Simulation summary

ZnB2P2S (space group Cc)
functional: r2SCANh
unit cell volume (Z = 4): 333.8 Å³
volume per atom: 13.91 Å³

Sn2F3Cl (space group Cmcm)
functional: r2SCAN+SOC
unit cell volume: 505.2 Å³
number of formula units Z: 4

SnSi3C4 (space group P-43m)
functional: DFT-r2SCAN
unit cell volume (8 atoms): 92.99 Å³

Mn2OSe (space group R-3m)
functional: DFT-PBEsol
unit cell volume (hexagonal axes, Z = 3): 164.5 Å³

alpha-cristobalite SiO2 (space group P41212)
functional: DFT-r2SCAN
unit cell volume: 172.6 Å³
number of atoms in the cell: 12

Sc3AuGa3Si2 (space group P-62m)
functional: DFT-r2SCAN
unit cell volume: 156.5 Å³
number of formula units Z: 1

Cs3La3TeS5 (space group Cm)
functional: PET-OMAD-S (machine-learned potential)
unit cell volume (Z = 2): 793.4 Å³

Cu2MgSnSTe3 (space group Cm)
functional: DFT-r2SCAN
unit cell volume: 437.4 Å³
number of formula units Z: 2

LiCuAsO4 (space group Imma)
functional: DFT-r2SCAN
unit cell volume: 278.3 Å³
number of formula units Z: 4

PdAuBr4 (space group P-1)
functional: r2SCAN+rVV10
unit cell volume (12 atoms): 329.9 Å³

C2Cl4N3P (space group Cmcm)
functional: r2SCAN+D3(BJ)
unit cell volume (40 atoms): 773.8 Å³

BiScN2 (space group C2/m)
functional: PET-MAD-S 1.6+D3(BJ) (machine-learned potential)
unit cell volume (Z = 4): 221.6 Å³
volume per atom: 13.85 Å³